## AgScSnSe4 [Imma, #74], evaluated at temperature T = 300 K
r2SCAN+rVV10 results
50% quantile of the κL-weighted phonon frequency distribution for a 100 nm grain size: 35 cm⁻¹
90% quantile of the κL-weighted phonon frequency distribution for a 100 nm grain size: 145 cm⁻¹

## LiCaBi [Pnma, #62], evaluated at temperature T = 600 K
r2SCAN+rVV10 results
50% quantile of the κL-weighted phonon frequency distribution for a 100 nm grain size: 43 cm⁻¹
90% quantile of the κL-weighted phonon frequency distribution for a 100 nm grain size: 76 cm⁻¹